DFT results

Sn4SSe3 (Pm, monoclinic); vdW-DF-cx; volume of the conventional unit cell (8 atoms) 210.2 Å³
La3V4O12 (Pm, monoclinic); r2SCAN; unit cell volume 225.2 Å³; number of formula units Z 1
YNi4Cu8 (I4/mmm); r2SCAN; unit cell volume (26 atoms) 323.4 Å³
AsSbSe3 (R3m, rhombohedral); PBE+D3(BJ); cell volume V (hexagonal axes) 362.9 Å³; number of formula units Z 3
RuRhPt4Al6 (I4/mmm); r2SCAN; unit-cell volume (24 atoms) 337.2 Å³; volume per atom 14.05 Å³
α-GeSe (Pnma, orthorhombic); rev-vdW-DF2; volume of the conventional unit cell (Z = 4) 189.0 Å³; volume per atom 23.62 Å³
PbSi3C4 (P-43m, cubic); GFN1-xTB (tight binding); volume of the unit cell 99.38 Å³; number of formula units Z 1
BaSrF4 (P2_1/m, monoclinic); r2SCAN; volume of the conventional unit cell 195.1 Å³; number of formula units Z 2; volume per atom 16.26 Å³
cubic BaZrO3; MACE-MPA-0 (machine-learned potential); unit cell volume 77.12 Å³; number of atoms in the cell 5
LiNbRhIn (F-43m, cubic); SevenNet-l3i5 (machine-learned potential); conventional cell volume (Z = 4) 262.0 Å³; volume per atom 16.38 Å³
Cd2ZnTe3 (Cc, monoclinic); PBEsol; volume of the conventional unit cell 765.8 Å³; number of atoms in the cell 24; volume per atom 31.91 Å³
ScPd4Al3 (R-3m, rhombohedral); r2SCAN; conventional cell volume (hexagonal axes) 362.6 Å³; number of atoms in the cell 24
Sn2GeSi (I2_12_12_1, orthorhombic); PET-OMat-S (machine-learned potential); cell volume (16 atoms) 458.9 Å³
NaCaIrH6 (F-43m, cubic); r2SCAN; cell volume V 369.4 Å³; number of atoms in the cell 36
Rh4Zn3Si (R-3m, rhombohedral); r2SCAN; unit cell volume (hexagonal axes, 24 atoms) 312.2 Å³
Nb2Fe3Ge (P6_3/mmc, hexagonal); r2SCAN+rVV10; cell volume V (12 atoms) 164.8 Å³; volume per atom 13.73 Å³
EuSe2 (I4/mcm, tetragonal); PBEsol; unit cell volume (Z = 4) 293.2 Å³
cubic HfO2 (Fm-3m); MACE-MPA-0+D3(BJ) (machine-learned potential); volume of the unit cell (12 atoms) 128.6 Å³
ScCoBe4 (Cmmm, orthorhombic); r2SCAN; cell volume 128.8 Å³; number of formula units Z 2; volume per atom 10.73 Å³
cubic Mg2Ge; LDA; cell volume V 253.1 Å³; number of atoms in the cell 12; volume per atom 21.09 Å³
SnPb3Ge4 (P-43m, cubic); PBE; unit cell volume 260.7 Å³; number of atoms in the cell 8
Tl4AgAlH8 (Cmmm); LDA; volume of the unit cell (28 atoms) 434.0 Å³; volume per atom 15.50 Å³
KAg2SbS3 (P-1, triclinic); LDA; unit-cell volume (28 atoms) 634.2 Å³
SrCoAl4 (Cmcm, orthorhombic); PBE; unit cell volume 454.8 Å³; number of atoms in the cell 24
H4NI (P4/nmm, tetragonal); LDA; unit-cell volume 145.7 Å³; number of atoms in the cell 12
Cr2SnO5 (R-3m, rhombohedral); r2SCAN+U+rVV10; conventional cell volume (hexagonal axes) 270.0 Å³; number of formula units Z 3
MnNiP (P21/m); r2SCAN; volume of the conventional unit cell 216.7 Å³; number of formula units Z 6
Pt2Ga2Al (P3m1, trigonal); r2SCAN; volume of the conventional unit cell (Z = 1) 80.85 Å³
PdNiIn2 (P21/m); PBE; unit cell volume 140.8 Å³; number of formula units Z 2
RhPSe (P2_13, cubic); HSE06; unit-cell volume (Z = 4) 193.2 Å³
Cu3Mo13 (Amm2, orthorhombic); HISS; unit cell volume 473.7 Å³; number of atoms in the cell 32
Zn2SnGeBi4 (I-4, tetragonal); HSE06; unit-cell volume (16 atoms) 532.3 Å³